DFT results

Within HSE06 with spin–orbit coupling, electrons in NbOCl3 (P-421m) (remark: The electrons are so heavy that they may hop rather than move in bands, which the calculation assumes) is found to have a 300 K Seebeck coefficient when doped to 1e+18 carriers per cubic centimeter of -772 μV/K, a 300 K Seebeck coefficient when doped to 1e+19 carriers per cubic centimeter of -574 μV/K, a 300 K Seebeck coefficient when doped to 1e+20 carriers per cubic centimeter of -376 μV/K and a 300 K Seebeck coefficient when doped to 1e+21 carriers per cubic centimeter of -183 μV/K.
Holes in NaIO₃ (sodium iodate) (Pnma) was studied in r²SCAN with spin–orbit coupling, where its 300 K Seebeck coefficient when doped to 1e+18 carriers per cubic centimeter equals 663 μV/K, its 300 K Seebeck coefficient when doped to 1e+19 carriers per cubic centimeter equals 465 μV/K, its 300 K Seebeck coefficient when doped to 1e+20 carriers per cubic centimeter equals 271 μV/K and its 300 K Seebeck coefficient when doped to 1e+21 carriers per cubic centimeter equals 102 μV/K.